Computed values

CoZn (P6̄m2)
functional: r2SCAN meta-GGA
decomposition energy (negative if stable): 98 meV per atom
DOS at the Fermi level: 0.59 per eV per atom

BeBCN₃ (P6₃/m)
functional: r2SCAN meta-GGA
decomposition energy (negative if stable): -9 meV per atom

Ta3B (Pmmm)
functional: r2SCAN meta-GGA
decomposition energy (negative if stable): 26 meV per atom
atomisation energy per atom: 7.96 eV atom⁻¹
DOS at the Fermi level: 0.66 per eV per atom

KTl3Zn2B4O10 (P-1)
functional: r2SCAN meta-GGA
decomposition energy (negative if stable): 34 meV per atom

ReTeSe (F4̄3m)
functional: r2SCAN meta-GGA
remark: with spin-orbit coupling
decomposition energy (negative if stable): 57 meV per atom

KHf₂Pt₂BiSb₂ (P3m1)
functional: r2SCAN meta-GGA
remark: with spin-orbit coupling
decomposition energy (negative if stable): 55 meV per atom

La3Mg (I4/mmm)
functional: r2SCAN meta-GGA
decomposition energy (negative if stable): 35 meV per atom
DOS at the Fermi level: 1.18 per eV per atom

Sm₂MoMn₂FeGe₄ (P4̄m2)
functional: r2SCAN meta-GGA
decomposition energy (negative if stable): 17 meV per atom
DOS at the Fermi level: 0.27 per eV per atom